[HSE06 with independent particles, at long wavelengths] rutile FeF2 (space group P42/mnm), wavelength: 193: static refractive index (HSE06, independent-particle approximation) = 1.51, static-limit birefringence Δn(0) at the HSE06 independent-particle level = 0.002 [experiment: refractive index = 1.524 (at 589 nm, greatest principal value)]
[HSE06 with independent particles, at long wavelengths] monoclinic MoO3 (molybdenum oxide) (space group P2/c), wavelength: 193: static refractive index (HSE06, independent-particle approximation) = 2.27, static-limit birefringence Δn(0) at the HSE06 independent-particle level = 0.191 [experiment: MoO3 (Pnma): refractive index = 2.3]